Computed values

MEAM (force field) gives Si3C (P-3m1) (+1% uniaxial strain along [11-20]) a lowest optical phonon frequency at Γ (imaginary shown as negative) of -64.91 cm⁻¹.

r2SCAN predicts that rhombohedral Mo<sub>3</sub>S<sub>3</sub>I (R-3) has a V<sub>zz</sub>(Mo) of 3.43 ×10²¹ V/m², an asymmetry parameter η of the Mo EFG tensor of 0.29, a modulus of the molybdenum nuclear quadrupole coupling e²Qq/h of 1.82 MHz, a highest zero-field quadrupole resonance frequency of the Mo nuclei of 0.538 MHz, a V<sub>zz</sub>(S) of -3.16 ×10²¹ V/m² and an asymmetry parameter η of the S EFG tensor of 0.59.

r2SCAN+U gives KMn8O16 (P1) a formation energy per atom of -1.93 eV atom⁻¹.

HSE06 with spin–orbit coupling predicts that the Hg<sub>0.5</sub>Mg<sub>0.5</sub>S<sub>0.4375</sub>Te<sub>0.5625</sub>/CdSe<sub>1−x</sub>Te<sub>x</sub> (x = 0.8125) heterojunction grown on Zn<sub>0.25</sub>Mg<sub>0.75</sub>Te(001) has a conduction band offset E<sub>c</sub>(CdSe<sub>0.1875</sub>Te<sub>0.8125</sub>) − E<sub>c</sub>(Hg<sub>0.5</sub>Mg<sub>0.5</sub>S<sub>0.4375</sub>Te<sub>0.5625</sub>) of 0.290 eV, a valence band offset E<sub>v</sub>(Hg<sub>0.5</sub>Mg<sub>0.5</sub>S<sub>0.4375</sub>Te<sub>0.5625</sub>) − E<sub>v</sub>(CdSe<sub>0.1875</sub>Te<sub>0.8125</sub>) of -0.278 eV, a calculated energy gap of Hg<sub>0.5</sub>Mg<sub>0.5</sub>S<sub>0.4375</sub>Te<sub>0.5625</sub> of 1.14 eV and a calculated energy gap of CdSe<sub>0.1875</sub>Te<sub>0.8125</sub> of 1.16 eV.

r2SCAN gives LaAgGa2 (Cmcm) an optical reflectivity R at 450 nm of 54 %, an optical reflectivity R at 550 nm of 59 %, an optical reflectivity R at 633 nm of 58 % and an optical reflectivity R at 650 nm of 58 %.

r2SCAN gives orthorhombic BiPd<sub>3</sub>Sb<sub>2</sub> (Cmcm) an Im ε<sub>inter</sub> at ħω = 0.5 eV of 87, an Im ε<sub>inter</sub> at ħω = 0.75 eV of 63, an Im ε<sub>inter</sub> at ħω = 1 eV of 45, an Im ε<sub>inter</sub> at ħω = 1.25 eV of 35, an Im ε<sub>inter</sub> at ħω = 1.5 eV of 27 and an Im ε<sub>inter</sub> at ħω = 2 eV of 12.

r2SCAN shifted to the HSE06 gap gives tetragonal PuNp<sub>4</sub>S<sub>10</sub> (I4/m) a calculated absorption onset energy minus bandgap of 0.34 eV, a direct-transition absorption onset at α = 10 × 10⁴ cm⁻¹ of 1.92 eV, an absorption coefficient at 589 nm from direct transitions of 11 per μm and a maximum theoretical PV efficiency for a 0.5-micrometer-thick absorber (direct absorption only) of 23.8 %.

SevenNet-0 (machine-learned potential) gives BaYBS4 (C2/m) a formation energy per atom of -1.56 eV atom⁻¹.

r2SCAN predicts that the Hf–Si exchange defect in C49 HfSi<sub>2</sub> (Cmcm) (charge: 0) has a site-exchange energy for two neighboring atoms of 3.55 eV.

r2SCAN+rVV10 predicts that monoclinic C<sub>6</sub>H<sub>14</sub>Cl<sub>2</sub>CuN<sub>6</sub>O<sub>4</sub> (P2<sub>1</sub>/c) has a V<sub>zz</sub>(Cu) of -6.25 ×10²¹ V/m², an asymmetry parameter η of the Cu EFG tensor of 0.27, a modulus of the copper nuclear quadrupole coupling e²Qq/h of 33.2 MHz, a highest zero-field quadrupole resonance frequency of the Cu nuclei of 16.8 MHz, a V<sub>zz</sub>(Cl) of 10.9 ×10²¹ V/m² and an asymmetry parameter η of the Cl EFG tensor of 0.32.

r2SCAN gives Ca2InRhO6 (P21/c) a net spin moment of 0.00 Bohr magnetons per atom.

r2SCAN+rVV10 with HSE06 band edges predicts that the orthorhombic AlInN<sub>2</sub>(100) [wurtzite (11-20)]/rhombohedral B<sub>6</sub>P(01-12) heterointerface has a valence band offset E<sub>v</sub>(AlInN<sub>2</sub>) − E<sub>v</sub>(B<sub>6</sub>P) of -0.90 eV and a conduction band offset E<sub>c</sub>(AlInN<sub>2</sub>) − E<sub>c</sub>(B<sub>6</sub>P) of -1.59 eV.

r2SCAN predicts that CeOsGe3 (I4mm) has a V/N of 19.8 A^3/atom.

r2SCAN gives orthorhombic CuNi<sub>2</sub>Sc<sub>2</sub> (Immm) a V<sub>zz</sub>(Sc) of -2.02 ×10²¹ V/m², an asymmetry parameter η of the Sc EFG tensor of 0.63, a modulus of the scandium nuclear quadrupole coupling e²Qq/h of 10.8 MHz, a highest zero-field quadrupole resonance frequency of the Sc nuclei of 2.21 MHz, a V<sub>zz</sub>(Ni) of 6.53 ×10²¹ V/m² and an asymmetry parameter η of the Ni EFG tensor of 0.24.

r2SCAN gives tetragonal VAs (I4<sub>1</sub>md) a modulus of the arsenic nuclear quadrupole coupling e²Qq/h of 27.2 MHz and a highest zero-field quadrupole resonance frequency of the As nuclei of 14.3 MHz.

optB88-vdW gives L12 AuCu<sub>3</sub> an elastic stiffness coefficient c<sub>33</sub> of 174 GPa, an elastic stiffness coefficient c<sub>44</sub> of 59.0 GPa and an elastic stiffness coefficient c<sub>66</sub> of 59.0 GPa. In experiments on AuCu3 (Pm-3m), the C44 is 66.3 GPa (single crystal).